Computed values

crystal  symmetry  theory  remark  result
monoclinic BaTmFe4O7  P21, no. 4  hybrid DFT (HSE06)  4f levels left out  computed least direct gap 2.33 eV
rhombohedral Bi6MoO12  R-3, no. 148  hybrid DFT (HSE06)  -  computed least direct gap 2.98 eV; computed band gap with spin-orbit coupling 2.44 eV